Computed values

At the LDA level, CdCoSe2 in R3m, rhombohedral (remark: another spin order may be lower) shows a net magnetic moment of 1.72 μB/formula unit.
According to r2SCAN+rVV10, CsZr2I9 in P2/c, monoclinic has a net magnetic moment of 0.00 μB/formula unit.
According to r2SCAN+rVV10, Tb3AlS6 in Cmc21, orthorhombic (remark: 4f moments left out) has a net magnetic moment of 0.00 μB/formula unit.
According to r2SCANh, TlAg14In7Ga6O28 in P-3 has a net magnetic moment of 0.00 μB/formula unit.
According to r2SCAN, Sr2Al6O11 in Pnnm, orthorhombic has a net magnetic moment of 0.00 μB/formula unit.
According to vdW-DF3-opt2, CsAs4O6F in P6/mmm, hexagonal has a net magnetic moment of 0.00 μB/formula unit.
At the PBE level, HfMn in P-6m2, hexagonal (remark: not the ground state) shows a net magnetic moment of 2.89 μB/formula unit.
According to r2SCAN, Y2Ir5P2 in P4/mmm, tetragonal has a net magnetic moment of 0.00 μB/formula unit.